We ran PET-OMat-S (machine-learned potential) on W2Si [P-31m] and found that its volume of the unit cell (9 atoms) is 162.4 Å³.
When Ag2HgGeTe4 [I-42m] is calculated with DFT-r2SCAN, the volume of the unit cell (Z = 2) is 516.7 Å³.